Computed values

[r2SCAN] Y3ZnN (Pnma), neutral N vacancy, N-rich: formation enthalpy = 4.52 eV
[HSE06] ScRhGaAl4 (P4/mmm), neutral Al vacancy, 28-atom cell, from the pure elements (remark: doubtful: it includes the strain energy of another functional's geometry): formation enthalpy = 1.96 eV
[PBEsol] InAu5Mn (P4/mmm, tetragonal), neutral In monovacancy (V_In), 28-atom cell, μ_i = μ_i(pure element): formation enthalpy = 1.68 eV
[SOGGA] Sr4TiCoO8 (Cmmm), neutral O interstitial, 28-atom cell, from the pure elements (remark: doubtful: it includes the strain energy of another functional's geometry): formation enthalpy = 0.46 eV